Calculated properties

compound; symmetry; observed; functional; formation energy [eV per atom]
cubic Zn3BeSe4; P-43m; -; r²SCAN+rVV10; -0.8
monoclinic Tl2Sn2Te3; C2/m; -; r²SCAN+rVV10; -0.3
V2C; P-3m1; V2C (phase not stated): formation enthalpy -147.5 kJ/mol (298 K); r²SCAN+rVV10; -0.6
GdO(OH); Pmn21; -; r²SCAN; -2.7